1. tetragonal Cr₂Rh₃ [I4/mmm]: PET-OMat-S (machine-learned potential) bulk modulus 185 GPa
2. rhombohedral Hf₂MoMn₃ [R3̄m]: DFT (r2SCAN) bulk modulus 153 GPa
3. Cs2ReF6 [P-3m1]: DFT (r2SCAN) bulk modulus 26 GPa
4. monoclinic K₂NiPd₂O₆ [C2/m]: r²SCAN+U bulk modulus 96 GPa